Calculated properties

Formula  Theory  Energy above the hull (EAH) [meV/atom]  Cohesive energy Ec [eV per atom]  Fermi-level density of states [per eV per atom]  γ_band [mJ/(mol K²)]  Crystallographic density Dx [g/cm³]  measured
NaCl-type GdP  r²SCAN  0.0  5.49  0.08  0.36  6.60  density 6.668 g/cm³ (X-ray)